1. TaAl2KO6 (space group R-3): DFT-HSE06 unit cell volume (hexagonal axes, Z = 3) 361.1 Å³
2. HfZrFeNi (space group Amm2): DFT-PBEsol unit cell volume 125.3 Å³, number of formula units Z 2
3. Ga2S2Te (space group I4_1md): DFT-PBEsol unit cell volume 508.8 Å³, number of atoms in the cell 20
4. BaLaNi2Sb2 (space group P-3m1): AM05 unit cell volume (6 atoms) 149.7 Å³
5. NiAs-type molybdenum mononitride (space group P6_3/mmc): PBE+D3(BJ) unit cell volume (Z = 2) 39.22 Å³
6. Ti5TaC4Si2 (space group P-3m1): DFT (LDA) unit cell volume (12 atoms) 140.6 Å³, volume per atom 11.72 Å³
7. Cu3As2O8 (space group P-1): DFT-r2SCAN (remark: not the ground state) unit cell volume 154.0 Å³, number of formula units Z 1
8. PdMg4Sr (space group Cmcm): DFT-r2SCAN unit cell volume 601.4 Å³, number of atoms in the cell 24, volume per atom 25.06 Å³
9. Ga4Te3Se (space group P3m1): r2SCAN+D3(BJ) unit cell volume 231.8 Å³, number of formula units Z 1
10. GeGaSbSe4 (space group I-4m2): PET-OMAD-S (machine-learned potential) unit cell volume 332.4 Å³, number of formula units Z 2
11. PtTe (space group R3m): r2SCAN+rVV10 unit cell volume (hexagonal axes, 18 atoms) 400.7 Å³
12. strontium zinc oxide (space group P3_121): optB86b-vdW unit cell volume 184.3 Å³, number of formula units Z 3
13. CdAu4Ni (space group P4/mmm): DFT-PBEsol unit cell volume 97.31 Å³, number of atoms in the cell 6
14. vacancy-ordered double perovskite potassium hexabromopalladate(IV): HSE06+D3 unit cell volume 1031 Å³, number of atoms in the cell 36, volume per atom 28.65 Å³
15. Ag2CdSnS2Se2 (space group Fmm2): DFT-PBEsol unit cell volume (Z = 4) 813.7 Å³
16. WV2 (space group I4/mmm): DFT-HSE06 unit cell volume (6 atoms) 83.35 Å³, volume per atom 13.89 Å³
17. WAg3 (space group Pmmm): DFT-r2SCAN unit cell volume 67.07 Å³, number of formula units Z 1
18. Al2RuCu (space group P4/mmm): DFT-r2SCAN unit cell volume 157.7 Å³, number of formula units Z 3
19. Ta2GeSi3 (space group P4/nmm): r2SCAN+D3(BJ)-ATM+SOC unit cell volume 176.8 Å³, number of atoms in the cell 12
20. Al3Zr3C5 (space group R3m): DFT-r2SCAN unit cell volume (hexagonal axes, 33 atoms) 404.2 Å³, volume per atom 12.25 Å³
21. Ag2CdSc (space group P4mm): TM unit cell volume (4 atoms) 75.66 Å³
22. Y2TlCl7 (space group P1): DFT-HSE06 unit cell volume 305.4 Å³, number of formula units Z 1, volume per atom 30.54 Å³
23. RbIF4 (space group I4/mcm): r2SCAN+rVV10 unit cell volume 487.9 Å³, number of formula units Z 4
24. Mn3LaCa2O7 (space group Pmmm): PBE+U unit cell volume (Z = 1) 180.2 Å³